Computed values

Crystal; Symmetry; Functional; Result
Sr6As3P; #14; r2SCAN+rVV10; "nearest neighbours (Sr–P) 2.94 Å; nearest neighbours (Sr–As) 3.00 Å"
Mg3Pd4Al; I4/mmm; r2SCAN meta-GGA; "nearest neighbours (Mg–Pd) 2.67 Å; nearest neighbours (Pd–Al) 2.67 Å"
sarcopside-type nickel phosphate; #14; r2SCAN+U; "nearest neighbours (P–O) 1.53 Å; nearest neighbours (Ni–O) 2.01 Å"
Ba5Cu2Ga; #140; r2SCAN meta-GGA; "nearest neighbours (Cu–Cu) 2.41 Å; nearest neighbours (Ba–Cu) 3.44 Å; nearest neighbours (Ba–Ga) 3.62 Å"